Calculated properties

- GaInZrSc (P4mm): SevenNet-l3i5 (machine-learned potential) (remark: doubtful: it relaxed to a cell whose proportions differ from the given one's by over 8%) lowest optical phonon at the zone centre (negative if imaginary) 80.53 cm⁻¹